First-principles data

Task: estimate the r²SCAN+rVV10 result for BaU₂Te₅ [I4/mcm, no. 140].
Answer: volume 32.6 Å^3/atom

Q: What does r²SCAN give for HfZn5 [P-62m]?
A: The nearest-neighbour spacing d(Zn–Zn) is 2.52 Å and the shortest Hf–Zn bond length is 2.93 Å.

Task: estimate the rev-vdW-DF2 result for ZrInAl [I41/amd].
Answer: D_calc 6.49 g/cc, formation energy ΔE_cp relative to the most competing phases 19 meV atom⁻¹ and Fermi-level density of states 0.29 per eV per atom

Task: estimate the r²SCAN result for ordered In₀.₄Al₀.₆As₀.₄Sb₀.₆ [R3m, no. 160] (-3% (0001) biaxial strain).
Answer: lowest q = 0 optical phonon frequency ν_opt (minus sign if imaginary) 34.56 cm-1